Task: estimate the PET-OMAD-S (machine-learned potential) result for Cd₂In₃GaO₈ (R3̄m, no. 166).
Answer: cell volume V (hexagonal axes, 42 atoms) 557.5 Å³

Task: estimate the PET-OMat-S (machine-learned potential) result for NaLiZr₄O₈ (F4̄3m, no. 216).
Answer: cell volume V (56 atoms) 773.7 Å³ and volume per atom 13.82 Å³

Task: estimate the LDA result for Ta₃Ru (Immm, no. 71).
Answer: cell volume V (Z = 2) 129.4 Å³

Task: estimate the rev-vdW-DF2 result for SnGeSe4 (C2/m) (remark: doubtful: two programs disagree under rev-vdW-DF2).
Answer: cell volume V 299.2 Å³, number of atoms in the cell 12 and volume per atom 24.93 Å³

Q: What does PBE give for rock-salt cesium fluoride (Fm3̄m, no. 225)?
A: The cell volume V is 228.2 Å³, the number of formula units Z is 4 and the volume per atom is 28.52 Å³.

Q: What does PET-OMAD-S (machine-learned potential) give for LiSr₂NSe (P4/mmm, no. 123)?
A: The cell volume V is 105.3 Å³ and the number of atoms in the cell is 5.

Q: What does r²SCAN give for AlTiSbO₆ (Pnc2, no. 30)?
A: The cell volume V (Z = 4) is 364.0 Å³ and the volume per atom is 10.11 Å³.

Q: What does LDA give for WGeSi (Cmcm, no. 63)?
A: The cell volume V (Z = 4) is 166.6 Å³.

Q: What does CHGNet 0.3.0 (machine-learned potential) give for Hf2TiNbO8 (Cm)?
A: The cell volume V (24 atoms) is 336.6 Å³.

Q: What does r²SCAN give for ThFeNi₂Pt₂ (Cm, no. 8)?
A: The cell volume V is 192.2 Å³ and the number of formula units Z is 2.

Q: What does r²SCAN give for CaTiAl₄ (P4/nmm, no. 129)?
A: The cell volume V (Z = 2) is 251.2 Å³ and the volume per atom is 20.93 Å³.

Task: estimate the PBEsol result for Mn₂Fe₃ (Fmmm, no. 69).
Answer: cell volume V (20 atoms) 214.6 Å³

Task: estimate the r²SCAN+rVV10 result for PbInF₇ (P1̄, no. 2).
Answer: cell volume V (Z = 2) 242.1 Å³ and volume per atom 13.45 Å³

Q: What does HSE06 give for La4SbTe3 (Cmmm)?
A: The cell volume V (Z = 2) is 543.5 Å³ and the volume per atom is 33.97 Å³.

Task: estimate the r²SCAN result for HgZnSeTe (P3m1, no. 156).
Answer: cell volume V 115.6 Å³ and number of formula units Z 1

Task: estimate the BLYP result for MgZrZn (P4/nmm, no. 129).
Answer: cell volume V 123.5 Å³ and number of atoms in the cell 6

Q: What does SevenNet-0 (machine-learned potential) give for VZrCN (R3m)?
A: The cell volume V (hexagonal axes, Z = 3) is 129.1 Å³.

Task: estimate the PET-OMat-S (machine-learned potential) result for Zr₂VRh (P4/mmm, no. 123).
Answer: cell volume V 72.71 Å³ and number of formula units Z 1

Q: What does r²SCAN give for Cu₂HgSnTe₂Se₂ (Fmm2, no. 42)?
A: The cell volume V (32 atoms) is 878.2 Å³.

Task: estimate the r²SCAN+rVV10 result for lithium tetrabromogallate (I4̄, no. 82).
Answer: cell volume V (Z = 2) 356.5 Å³

Q: What does r²SCAN give for AgCd₃ (P6̄m2, no. 187)?
A: The cell volume V is 80.28 Å³, the number of atoms in the cell is 4 and the volume per atom is 20.07 Å³.

Task: estimate the PET-OMAD-S (machine-learned potential) result for B2 CuPd (Pm-3m).
Answer: cell volume V (2 atoms) 25.97 Å³

Q: What does TM give for magnesium zirconate (R3̄c, no. 167)?
A: The cell volume V (hexagonal axes) is 362.7 Å³ and the number of formula units Z is 6.

Task: estimate the r²SCAN result for MnCoGe (P6₃mc, no. 186).
Answer: cell volume V 76.92 Å³ and number of atoms in the cell 6